Q: What does r²SCAN give for CsPO2F2 in Pnma?
A: The bulk over shear modulus is 2.38, the longitudinal sound speed is 2.72 km/s, the transverse sound speed is 1.41 km/s, the mean sound speed is 1.58 km/s, the Debye temperature is 176 K and the minimum lattice thermal conductivity is 0.43 W/(m K).

Q: What does r²SCAN give for Ag2VO2(AsO4) in P-1?
A: The bulk over shear modulus is 2.73, the longitudinal sound speed is 4.12 km/s, the transverse sound speed is 2.04 km/s, the mean sound speed is 2.29 km/s, the Debye temperature is 290 K and the minimum lattice thermal conductivity is 0.82 W/(m K).

Q: What does r2SCAN+rVV10 give for C₁₀H₈Cl₂Cu₂N₂ in #14?
A: The bulk over shear modulus is 3.27, the longitudinal sound speed is 3.46 km/s, the transverse sound speed is 1.61 km/s, the mean sound speed is 1.82 km/s, the Debye temperature is 245 K and the minimum lattice thermal conductivity is 0.76 W/(m K).

Q: What does r²SCAN give for LaSc2Pd4Al in R-3m (remark: metallic, and in good metals electrons carry most of the heat)?
A: The bulk over shear modulus is 2.83, the longitudinal sound speed is 4.13 km/s, the transverse sound speed is 2.02 km/s, the mean sound speed is 2.27 km/s, the Debye temperature is 252 K and the minimum lattice thermal conductivity is 0.63 W/(m K).